First-principles data

- tetragonal Fe2CoF8 (space group I-42m): r2SCAN+U shifted to the HSE06 gap E_onset (direct absorption, α = 1/μm) 3.46 eV, calculated onset energy in excess of the band gap Eg 0.11 eV, E_onset (direct absorption, α = 10/μm) 4.66 eV, α_direct at λ = 589 nm 0.00 per μm, photovoltaic efficiency limit of a 0.5 μm film from direct optical transitions 0.8 %
- tetragonal Be4SiO3N2 (space group I-4m2), temperature: 300, grain: 20: r²SCAN phonon thermal conductivity along the c axis at room temperature from r2SCAN Boltzmann transport calculations 95.39 W/(m·K)
- orthorhombic Al6Fe5Mn (space group Cmmm): r²SCAN (remark: metallic, and in good metals electrons carry most of the heat) electronic thermal conductivity at room temperature from the Wiedemann–Franz law (PBEsol) 17 W/(m·K), Pugh's ductility index (B/G) 1.95, P-wave velocity VP 6.51 km s⁻¹, transverse elastic wave velocity vt 3.59 km s⁻¹, average elastic wave velocity vm 4.00 km s⁻¹, Debye temperature θD 507 K, minimum phonon thermal conductivity 1.4 W/(m·K)
- tetragonal ScGeS (space group P4/nmm): PET-MAD-S 1.6 (machine-learned potential) bulk elastic modulus 99 GPa
- monoclinic TiHfSe4 (space group C2): PET-OMat-S (machine-learned potential) (remark: doubtful: it includes the strain energy of another functional's geometry) formation enthalpy -1.20 eV/atom
- cubic TaCs3Te4 (space group I-43m): r2SCAN+rVV10 me* (DOS) 1.4 m_0, effective density of states for electrons at room temperature 4.3e+19 per cm³, energy separation between the two lowest conduction bands 0.00 eV, hole effective mass mh* 1.3 m_0, mdh* 2.6 m_0, VB effective density of states at room temperature 1e+20 per cm³
- monoclinic RhNb (space group P2_1/m), (010) slab, 13.6 Å thin film: r²SCAN work function 4.50 eV
- monoclinic CuIr3Rh4 (space group C2/m): r²SCAN ε′(633 nm) -35, dielectric loss factor ε″ at 633 nm wavelength 39
- tetragonal Zn4Ni3Rh (space group P4/mmm): r²SCAN stiffness matrix element C33 225.6 GPa, stiffness matrix element C44 119.2 GPa, VRH Poisson's ratio 0.322, aggregate compressional wave velocity VP 5.398 km s⁻¹, shear sound speed (polycrystalline) 2.764 km s⁻¹, Debye temperature ΘD from the average sound velocity 402.3 K
- monoclinic ZrO2 (space group P2_1/c), interstitial H atom paired with an interstitial H atom: r²SCAN (2+/0) charge transition level above the VBM 2.71 eV, (0/2-) charge transition level above the VBM 3.73 eV
- a-SbSeS (atomic ratio Sb:Se:S = 15:54:31): r2SCAN+rVV10 (remark: a learned potential made the glass; its conductivities tend to be high) minimum thermal conductivity at room temperature (Cahill-Pohl model) 0.26 W/(m·K), high-temperature amorphous limit of thermal conductivity (Cahill–Pohl) 0.26 W/(m·K), longitudinal elastic wave speed 2.21 km s⁻¹, transverse sound velocity 1.14 km s⁻¹
- hexagonal RhIrTa (space group P6_3/mmc): GGA-PBEsol formation enthalpy -0.54 eV/atom
- orthorhombic InCuSeS (space group I2_12_12_1): r²SCAN net magnetic moment μ 0.00 μB per atom
- wolframite-type TaScO4, O monovacancy: the study of a defect in DD-RSH-CAM (with r2SCAN's lattice and size correction) EA − E_VBM of the defect (DD-RSH-CAM) 5.97 eV, distance of the deepest charge transition level from the closer band edge, calculated with DD-RSH-CAM 2.54 eV
- orthorhombic Zn3La2Ge4 (space group Cmce): r²SCAN interband ε2 at 3 eV 17, interband ε2 at 5 eV 8.2
- alpha-V2O5 (space group Pmmn), at 300 K: r2SCAN+rVV10 cubic anharmonic force as a percentage of the harmonic force at classical thermal displacements 15, percentage contribution of four-phonon processes to the scattering of heat-carrying phonons 12, percentage of κ_lat carried by phonon coherences 6